Simulation summary

Task: estimate the r²SCAN+rVV10 result for ML WSe2 in contact with Ru(11-20).
Answer: unrelaxed interfacial cleavage energy 1.45 J m⁻², equilibrium interlayer distance d_eq 2.27 Å, contact work function 4.44 eV and vacuum level shift on adding the 2D layer -0.131 eV

Task: estimate the r²SCAN result for PdPt2Zn4 in I4/mmm.
Answer: magnitude of e²qQ/h at the Zn site 23.5 MHz and highest-frequency Zn NQR line 6.76 MHz

Task: estimate the r²SCAN result for Ti5MnFe4 in P4/mmm.
Answer: absorption cross section per particle volume (C_abs/V) for a small sphere immersed in water, 400 to 700 nm 6.9 μm²/μm³ and absorption cross section per particle volume (C_abs/V) for a small sphere immersed in water, 700 to 1350 nm 2.8 μm²/μm³

Task: estimate the HSE06+BSE result for beta-Si3N4.
Answer: ground-state direct-exciton binding energy 0.429 eV and RI at 589 nm (incl. excitons) 2.053
Measurements on it find a refractive index of 2.05 (β, at 589 nm, least principal value, depends strongly on additives or impurities). Measurements on Si3N4 (γ (spinel type), Fd-3m) find an exciton binding energy of 0.6 eV.

Task: estimate the r²SCAN+rVV10 shifted to the HSE06 gap result for Tl2CdNpCl8 in P2/m.
Answer: zero-frequency electronic refractive index 1.89, high-frequency relative permittivity 3.56, refractive index n (λ = 589 nm) 1.95, birefringence Δn at long wavelengths 0.118, optical anisotropy Δn (589 nm) 0.148 and threshold energy for direct absorption of 1 per micrometer 2.78 eV

Q: What does r²SCAN+rVV10 give for UReO6 in P212121?
A: The net spin moment is 0.00 μB per atom.

Task: estimate the r²SCAN with HSE06 band edges result for the B_Se defect in Cs3B6H12Se4Br in P63mc (Wyckoff site 6c, atomic coordinates 0.23, 0.77, 0.6).
Answer: ZPL energy for electron capture by the 0 charge state 2.25 eV, E_rel (e⁻ capture at q = 0) 0.72 eV, average vibrational quantum for electron capture by a centre of charge 0 86 meV, classical barrier for nonradiative electron capture in the 0 charge state 0.81 eV, E_em (radiative e⁻ capture, initial charge 0) 1.53 eV and free-to-bound emission linewidth at 300 K (electron capture in charge state 0) 0.61 eV

Task: estimate the r²SCAN+U shifted to the HSE06 gap result for Sc2CrSbO8 in Cmmm.
Answer: calculated optical absorption onset relative to E_g 0.30 eV, threshold energy for direct absorption of 10 per micrometer 2.33 eV, optical absorption coefficient for vertical transitions at a wavelength of 589 nm 3.0 per μm and ideal solar conversion efficiency of a 0.5 micron thick PV cell without phonon-assisted absorption 21.1 %